Calculated properties

| Formula | Symmetry | System | measured | Method | Computed energy band gap [eV] |
|---|---|---|---|---|---|
| SrCaAs2O7 | P-1 | - | - | r2SCAN | 4.49 |
| ordered Hf0.5Ti0.5O2 | Pca21 | - | Hf0.5Ti0.5O2 (orthorhombic, Pbcn): optical gap = 3.42 eV (film, as deposited, indirect allowed transition, XPS Hf:Ti 0.48:0.52, optical absorption) | HSE06 | 4.39 |
| Y3MgIn | Cmcm | - | - | r2SCAN | 0.00 |
| RbIn2ClBr2 | I4/mmm | - | - | HSE06 | 2.52 |
| YNiSb | F-43m | on the r2SCAN structure | - | LC-ωPBE | 4.01 |
| MgZrO3 (magnesium zirconate) | R-3 | - | - | G0W0 with spin-orbit coupling | 7.03 |
| La2BiCuS5 | Pnma | - | - | HSE06 | 1.70 |
| CuBeGaSe3 | Cm | - | - | HSE06 | 1.78 |
| Ba0.125Sr0.875Cu2O2 | I41/amd | configurationally random alloy | - | HSE06 | 3.16 |
| (C2H7ON4)(C2N3) | C2/c | - | - | HSE06 | 5.55 |
| LuMo5 | P4/mmm | ε_[100] = +1%, uniaxial | - | HSE12+SOC | 0.00 |
| cristobalite-like boron phosphate | - | - | - | DD-r2SCANH | 12.11 |
| Nb3W4Mo4 | C2/m | (100) surface, 14.3 Å film | - | PBEsol | 0.00 |
| Nb4CN3 | P2/m | - | - | HSE06 | 0.00 |
| Ni2Mn3Sb(PO4)6 | P1 | - | - | HSE06 | 2.64 |
| Mg3La4Ge | P4/mmm | +1.5% (110) biaxial strain | - | HSE06 | 0.00 |
| pyrite-type zinc diselenide | - | - | - | DD-RSH-CAM with spin-orbit coupling | 1.80 |
| YLuN2 | P-3m1 | under 12 GPa pressure | - | HSE06 | 0.82 |
| VAu4 | C2/m | - | - | rMS-RPBEl | 0.00 |
| ordered Ga0.6Al0.4P(100) surface | C2 | film 12.9 angstroms in thickness | - | r2SCAN+D3(BJ) | 1.54 |
| CeHf3O8 | P1 | - | - | HSE06 | 3.67 |
| MgLaNiAl | - | (110) surface slab, slab thickness of about 8 Å, indexed in the ordered cell, Al atoms nearest the surface replaced with Ga | - | WC | 0.00 |
| ordered Ga0.75Al0.25Sb | P-43m | - | - | r2SCAN+rVV10 | 0.72 |
| Ca5Mg3Si4 | P-43m | - | - | HSE06 | 1.17 |